We ran r2SCAN on CrVO4-type InPO₄ and found that its static dielectric constant ε_0 is 8.5.